1. Sr2Pd3In intermetallic [R-3m, rhombohedral]: MS-B86bl unit cell volume (hexagonal axes) 398.7 Å³, number of formula units Z 3
2. lithium nickel iron oxide Li3Ni4FeO8 [I4/mmm, tetragonal]: r2SCAN+U unit cell volume (32 atoms) 276.5 Å³
3. sodium tungsten molybdenum oxide Na3W2Mo2O13 [I4/mmm, tetragonal]: GGA-PBEsol conventional cell volume 507.6 Å³, number of formula units Z 2
4. barium lanthanum silver selenide Ba2LaAg5Se6 [C2/m, monoclinic]: r2SCAN+rVV10 volume of the conventional unit cell (Z = 2) 726.3 Å³
5. mercury zinc telluride HgZnTe2 [P3m1, trigonal]: Stillinger-Weber (force field) unit cell volume 123.5 Å³, number of formula units Z 1, volume per atom 30.89 Å³
6. thallium indium chloride TlInCl2 [Pnma, orthorhombic]: r2SCAN+rVV10 volume of the conventional unit cell 463.2 Å³, number of formula units Z 4
7. Sn2AsI [R-3m, rhombohedral]: PET-OMAD-S (machine-learned potential) conventional cell volume (hexagonal axes, 12 atoms) 353.7 Å³
8. CrIr2 intermetallic [I4/mmm, tetragonal]: r²SCAN unit cell volume 82.68 Å³, number of atoms in the cell 6
9. Ac2AgSbO6 [C2/m]: r²SCAN unit cell volume 304.2 Å³, number of atoms in the cell 20, volume per atom 15.21 Å³
10. tantalum molybdenum nitride TaMoN [P4/nmm, tetragonal]: GGA-PBEsol conventional cell volume (Z = 2) 72.99 Å³, volume per atom 12.17 Å³
11. Au5Ag2In3 intermetallic [C2/c, monoclinic]: GGA-PBEsol volume of the conventional unit cell 754.9 Å³, number of atoms in the cell 40
12. Pd2Ag2Al intermetallic [I4/mmm, tetragonal]: GGA-PBEsol unit cell volume 151.3 Å³, number of atoms in the cell 10